Computed values

CaAu (space group #63) by DFT (r2SCAN) => volume of the conventional unit cell (Z = 4) 201.7 Å³
TaMo2O6 (space group P42nm) by r2SCAN+U => volume of the conventional unit cell (Z = 2) 213.1 Å³
ordered In₀.₄Al₀.₆As (space group #44) by vdW-DF2 => volume of the conventional unit cell (20 atoms) 556.3 Å³, volume per atom 27.81 Å³
cubic perovskite SrTaO₃ (space group #221) by DFT (PBE) => volume of the conventional unit cell 67.00 Å³, number of formula units Z 1
CoSnGe (space group #216) by SevenNet-0 (machine-learned potential) => volume of the conventional unit cell (12 atoms) 213.9 Å³
Yb₂CdS₄ (space group #227) by rVV10 => volume of the conventional unit cell (56 atoms) 1410 Å³
TlGe₂PH₄Cl₆ (space group #4) by r2SCAN+rVV10 => volume of the conventional unit cell (Z = 2) 599.2 Å³, volume per atom 21.40 Å³
K₄PbO₃ (space group #2) by DFT (PBEsol) => volume of the conventional unit cell 361.0 Å³, number of atoms in the cell 16
MgCd₃S₄ (space group #160) by PET-MAD-S 1.6 (machine-learned potential) => volume of the conventional unit cell (hexagonal axes) 592.4 Å³, number of formula units Z 3
NaTl-type LiZn by DFT (r2SCAN) => volume of the conventional unit cell 228.3 Å³, number of atoms in the cell 16, volume per atom 14.27 Å³
CsGeI₃ (space group #12) by r2SCAN+rVV10 => volume of the conventional unit cell 827.4 Å³, number of atoms in the cell 20, volume per atom 41.37 Å³
ZrAg2 (space group I4/mmm) by PET-OMAD-S (machine-learned potential) => volume of the conventional unit cell 109.6 Å³, number of formula units Z 2
Sc₅Pt₂Au₃PbSn₂Bi₂ (space group #44) by hybrid DFT (HSE06) => volume of the conventional unit cell (30 atoms) 683.4 Å³, volume per atom 22.78 Å³
Ca3Ag8 (space group Im-3m) by DFT (r2SCAN) => volume of the conventional unit cell (44 atoms) 975.9 Å³
Cu₅Al₂Te₇ (space group #5) by r2SCAN+rVV10 => volume of the conventional unit cell (28 atoms) 726.9 Å³
CsLiSe (space group #129) by PET-OMat-S (machine-learned potential) => volume of the conventional unit cell (Z = 2) 180.1 Å³
LaZnSn (space group #194) by DFT (r2SCAN) => volume of the conventional unit cell (6 atoms) 158.3 Å³, volume per atom 26.39 Å³
BeGeN₂ (space group #21) by DFT (r2SCAN) => volume of the conventional unit cell (Z = 6) 220.8 Å³, volume per atom 9.200 Å³
ordered Hf₀.₅Zr₀.₂₅Ti₀.₂₅O₂ (space group #47) by DFT (PBE) => volume of the conventional unit cell 146.9 Å³, number of atoms in the cell 12
ordered Zn₀.₂₅Cd₀.₇₅Te (space group #38) by SOGGA11 => volume of the conventional unit cell 613.2 Å³, number of atoms in the cell 16, volume per atom 38.32 Å³
WSi3C4 (space group P3m1) by GFN1-xTB (tight binding) => volume of the conventional unit cell 190.1 Å³, number of formula units Z 2
Rb₂HfFBr₅ (space group #107) by r2SCAN+D3(BJ) => volume of the conventional unit cell (Z = 2) 578.7 Å³, volume per atom 32.15 Å³
TiSi₂O₅ (space group #2) by r2SCAN+U => volume of the conventional unit cell (64 atoms) 849.9 Å³
GeSi3O8 (space group C2) by PET-OMat-S+D3(BJ) (machine-learned potential) => volume of the conventional unit cell 335.1 Å³, number of formula units Z 2